First-principles data

With r2SCAN, we obtain for Ru3Pb3O11 [Pn-3] a conventional cell volume (Z = 4) of 858.8 Å³. With MS-B86bl, we obtain for V2GaAlO8 [C2/m] a unit cell volume of 276.4 Å³ and a number of formula units Z of 2. With r2SCAN+rVV10, we obtain for ordered MoTe1.5S0.5 [Cm] a volume of the conventional unit cell of 585.5 Å³ and a number of atoms in the cell of 24. With HSE06+D3, we obtain for VOSe [C2/m] a conventional cell volume (Z = 16) of 758.9 Å³ and a volume per atom of 15.81 Å³. With RPBE, we obtain for MoAg [Cmmm] a unit cell volume of 67.49 Å³ and a number of atoms in the cell of 4. With PBEsol, we obtain for yttrium digermanate (Y2Ge2O7) [C2/m] a unit cell volume (Z = 2) of 307.8 Å³. With PET-MAD-S 1.6 (machine-learned potential), we obtain for Lu2Ac2Te5S [Cm] a unit cell volume of 658.4 Å³, a number of formula units Z of 2 and a volume per atom of 32.92 Å³. With r2SCAN, we obtain for MnCa2SbO6 [P21/c] a conventional cell volume of 232.8 Å³ and a number of formula units Z of 2. Calculations on Ni2Mg3CaH8 [C2/c] with r2SCAN+rVV10 yield a unit-cell volume (56 atoms) of 565.0 Å³ and a volume per atom of 10.09 Å³. With r2SCAN, we obtain for Cu8Hg [I4/mmm] a cell volume V (Z = 2) of 224.8 Å³ and a volume per atom of 12.49 Å³. Calculations on Sr2V3O18Se5 [Pnma] with r2SCAN+D3 yield a cell volume (112 atoms) of 1593 Å³. Calculations on Pd6Sr2SiB [R-3m] with r2SCAN yield a volume of the unit cell (hexagonal axes, Z = 3) of 542.7 Å³. Calculations on alpha-RbN3 [I4/mcm] with r2SCAN yield a conventional cell volume (Z = 4) of 298.2 Å³ and a volume per atom of 18.64 Å³. With r2SCAN, we obtain for CaCu2Al3 [P6/mmm] a unit-cell volume (6 atoms) of 101.6 Å³. With PBEsol, we obtain for Hf2NbN3 [Cmcm] a cell volume V of 265.4 Å³ and a number of atoms in the cell of 24. Calculations on NbGaSr2O6 [Fm-3m] with r2SCAN yield a volume of the conventional unit cell of 493.6 Å³ and a number of atoms in the cell of 40.